DFT results

DFT-r2SCAN run on Na2Bi in P6/mmm, hexagonal finished: unit cell volume = 81.90 Å³, number of atoms in the cell = 3
DFT-r2SCAN run on GaAlO3 in R3c, rhombohedral finished: cell volume V (hexagonal axes) = 271.2 Å³, number of atoms in the cell = 30, volume per atom = 9.040 Å³